{"formula": "ScI₂", "sg": "P6₃mc", "xc": "r²SCAN+rVV10", "intensity reflection coefficient at 450 nm [%]": 14, "intensity reflection coefficient at 550 nm [%]": 10, "intensity reflection coefficient at 633 nm [%]": 7, "intensity reflection coefficient at 650 nm [%]": 6}